Computed values

compound, space group, case, functional, result
K2CeMgTe4, P2/m, -, r²SCAN+rVV10, effective mass of electrons along the crystallographic b axis 16 m_e
MgNi4S5, C2221, -, r²SCAN+rVV10, maximum magnetic moment on an individual atom 1.29 Bohr magnetons; saturation magnetic polarisation Js 0.00 T
Ba3SrN4Cl2, P1, -, PBEsol, elastic Debye temperature θD 255.3 K
Cr3Al8, C2/m, -, r2SCAN, elastic tensor component C11 231 GPa; elastic tensor component C12 43.7 GPa; elastic tensor component C13 34.5 GPa; elastic tensor component C22 173 GPa; elastic tensor component C23 69.4 GPa; elastic tensor component C33 181 GPa
TiP2O6F2, P-3m1, electrons in the conduction band, r²SCAN + SOC, "S (600 K, doping 1e+18 cm⁻³) -716 μV/K; S (600 K, doping 1e+19 cm⁻³) -518 μV/K; S (600 K, doping 1e+20 cm⁻³) -324 μV/K; S (600 K, doping 1e+21 cm⁻³) -162 μV/K"
AuCuInSn3, P3m1, "As_Sn center (site 4 of 6), 1-in-18 replacement", PBEsol, energy of substitution 0.20 eV
marcasite FeS2, Pnnm, at 300 kelvin, r2SCAN, frequency below which phonons contribute 50% of κL in 100 nm grains 206 cm⁻¹; frequency below which phonons contribute 90% of κL in 100 nm grains 311 cm⁻¹
SrGa4O7, C2/c, -, r2SCAN, E_form -2.28 eV atom⁻¹